{"formula": "Ba4SrO4", "sg": "I4/m", "xc": "r²SCAN, from the optical spectrum", "plasma frequency of the conduction electrons [eV]": 2.09}